Simulation summary

## Sr₂LaInTe₄ (P2/m, No. 10)
r2SCAN results
conventional cell volume (Z = 1): 298.0 Å³

## Cs2ZnGeCl6 (Fm-3m)
LDA results
cell volume V: 1010 Å³
number of formula units Z: 4

## Pb₆S₃SeTe₂ (P3m1, No. 156)
PET-OMat-S (machine-learned potential) results
remark: doubtful: it relaxed to a cell whose proportions differ from the given one's by over 8%
cell volume (Z = 1): 461.6 Å³
volume per atom: 38.47 Å³

## gamma-indium(II) selenide
rev-vdW-DF2 results
cell volume V (hexagonal axes, Z = 6): 358.6 Å³
volume per atom: 29.89 Å³

## YInSe₃ (Cm, No. 8)
rVV10 results
unit-cell volume: 296.0 Å³
number of atoms in the cell: 10

## ordered Mo₀.₅W₂.₅Ir₂Ni (Cm, No. 8)
r2SCAN results
cell volume (24 atoms): 346.2 Å³

## MnCo₇ (Im3̄m, No. 229)
r2SCAN results
volume of the unit cell (Z = 2): 180.5 Å³

## Sr₂LaAg₃ (Cmmm, No. 65)
r2SCAN results
conventional cell volume (24 atoms): 697.4 Å³

## CuSi₂N₃ (Imm2, No. 44)
r2SCAN results
unit cell volume (12 atoms): 116.8 Å³

## RhPt₆Ga (Fmmm, No. 69)
r2SCAN results
conventional cell volume (Z = 4): 478.7 Å³
volume per atom: 14.96 Å³

## InAl₅As₆ (P3m1, No. 156)
r2SCAN results
cell volume (12 atoms): 285.1 Å³
volume per atom: 23.76 Å³

## Y6RuGa2 (P-62m)
SevenNet-l3i5 (machine-learned potential) results
volume of the unit cell (Z = 1): 234.4 Å³

## CuZnGe (F4̄3m, No. 216)
rev-vdW-DF2 results
cell volume V: 197.2 Å³
number of formula units Z: 4

## monoclinic zinc(II) chloride
r2SCAN+rVV10 results
unit cell volume: 860.4 Å³
number of atoms in the cell: 36

## InHF₂ (P6₃/mmc, No. 194)
HSE06 results
unit-cell volume: 158.3 Å³
number of atoms in the cell: 8

## MgCrRu₂ (Fm3̄m, No. 225)
r2SCAN results
volume of the unit cell (Z = 4): 213.6 Å³